First-principles data

crystal	symmetry	system	theory	remark	result
Al1 Cu1 Ni1 Zr1	#186	-	r2SCAN	-	field gradient Vzz (Al) 4.07 ×10²¹ V/m²; field gradient's asymmetry (Al) 0.00; quadrupole coupling size (Al) 14.4 MHz; highest NQR line (Al) 4.33 MHz
Ba2 Ni1 O6 Sb1	#225	-	optB88-vdW	-	volume 13.6 Å³ per atom
Ba1 O3	#41	-	r2SCAN	-	energy above hull 103 meV/atom; cohesive energy 4.11 eV/atom; density 4.59 g/cm³
Al1 Hf1 Pd1	#189	-	r2SCAN	-	states at the Fermi level per eV per atom of its element (Hf 5d) 0.42; states at the Fermi level per eV per atom of its element (Pd 4d) 0.11; states at the Fermi level per eV per atom of its element (Al 3p) 0.12
Sm2NiGa9Ge2	P4/nmm	-	r2SCAN	-	mean Bader basin volume (Sm) 18.9 Å³; mean Bader basin volume (Ni) 14.0 Å³; mean Bader basin volume (Ga) 18.2 Å³; mean Bader basin volume (Ge) 22.1 Å³
La0.64Mg0.29Si0.07O1.39 glass	-	-	r²SCAN+rVV10	a learned potential made the glass	mean Born charge (La) 4.00 e; mean Born charge (Mg) 1.97 e; mean Born charge (O) -2.40 e; mean Born charge (Si) 3.05 e
NbRhSi	Pnma	-	linear response in r²SCAN	-	electron-phonon coupling λ 0.139
Co1 Cu1 Ni1 O4	#74	-	r²SCAN+U	-	site moments (Cu) 0.65 μB; site moments (Ni) -1.25 μB; site moments (Co) 0.06 μB
Cd2 O3 Zn1	#44	missing O atom (v(O)), on the 2b lattice site at 0, 0.5, 0.72	r²SCAN with HSE06 band edges	further charges may be stable	transition level above valence band (+2/0) 1.20 eV; transition level below conduction band (+2/0) 0.06 eV
Al1 Au4 Sc2 Zn1	#166	-	r2SCAN	-	elastic constant (C11) 149 GPa; elastic constant (C12) 121 GPa; elastic constant (C13) 104 GPa; elastic constant (C33) 165 GPa; elastic constant (C44) 16.2 GPa; elastic constant (C14) -3.1 GPa
amorphous Mg0.8Tb0.2O1.1 on 4H-SiC	-	-	r2SCAN	a learned potential made the glass	insulator density 4.43 g/cm³; insulator's optical permittivity 3.20
Al1 Ga1 Sb2	#122	-	HSE06	-	calculated least direct gap 1.58 eV; calculated band gap with spin-orbit coupling 1.19 eV